Computed values

Zn2SSe [Cm], Cm configuration, 61% heteroatomic pairs | Stillinger-Weber (force field) | relative energy vs. the Cm ordering with 44% heteroatomic pairs: -1.916 meV per atom